First-principles data

formula	space group	theory	result
hexagonal sodium zinc phosphide (NaZnP)	P6̄m2	DFT-HSE06	cell volume (3 atoms) 63.21 Å³
tetragonal cesium thallium titanium oxide (CsTlTiO₃)	P4/nmm	HSEsol	cell volume (Z = 2) 215.4 Å³; volume per atom 17.95 Å³
monoclinic magnesium cadmium oxide (MgCd₇O₈)	Pm	DFT-PBEsol	cell volume 251.3 Å³; number of formula units Z 1
trigonal Mg-Pb compound Mg₂Pb	P3̄m1	DFT (LDA)	cell volume (Z = 1) 73.11 Å³; volume per atom 24.37 Å³
rhombohedral zirconium aluminum carbide (Zr₃Al₂C₄)	R3̄m	r2SCAN+rVV10	cell volume (hexagonal axes) 333.7 Å³; number of atoms in the cell 27
hexagonal cadmium selenide (CdSe)	P6₃/mmc	WC	cell volume 90.03 Å³; number of formula units Z 2; volume per atom 22.51 Å³
orthorhombic V-W compound VW	Cmmm	DFT-r2SCAN	cell volume 58.36 Å³; number of atoms in the cell 4
trigonal strontium magnesium zinc silicide (SrMgZn₂Si₂)	P3̄m1	PET-OMat-S (machine-learned potential)	cell volume (Z = 1) 122.3 Å³
tetragonal Ca-Sn compound Ca₅Sn₃	I4/mcm	DFT-r2SCAN	cell volume (32 atoms) 983.0 Å³
wurtzite ZnSe	-	PBEsol+D3(BJ)	cell volume 86.68 Å³; number of formula units Z 2
orthorhombic Nb-Mo-Mn compound Nb₆MoMn	Cmmm	SevenNet-0 (machine-learned potential)	cell volume (16 atoms) 274.0 Å³
tetragonal Th-Rh-Pd compound ThRhPd₂	P4/mmm	r2SCAN+rVV10	cell volume 71.04 Å³; number of atoms in the cell 4
Sn2CSi5	P-42m	HISS	cell volume (8 atoms) 158.7 Å³
TiCu3	Fm-3m	HSE12s	cell volume 208.0 Å³; number of atoms in the cell 16; volume per atom 13.00 Å³
Sc2GeSiO7	Cm	DFT-PBE	cell volume (22 atoms) 270.3 Å³
antiferrodistortive SrTiO₃	-	DFT (LDA)	cell volume 229.9 Å³; number of formula units Z 4